{"formula": "BaP2B2O7", "sg": "R-3m, No. 166", "xc": "GGA-PBEsol", "volume of the unit cell (hexagonal axes, 36 atoms) [Å³]": 431.9}